Calculated properties

Formula; Symmetry; Theory; Remark; Result
tetragonal GdOPPt; P4/nmm, tetragonal; r²SCAN; another spin order may be lower; magnetic moment 6.98 μB/formula unit
La2MoO5; P4/m; r²SCAN; -; net moment 0.00 μB/formula unit
spinel cadmium cobaltite; -; r²SCAN+rVV10; -; net magnetic moment 0.00 μB/formula unit
rhombohedral F6FeFr; R-3, rhombohedral; LDA; other calculations of this phase find no net moment; total spin moment per formula unit 3.00 μB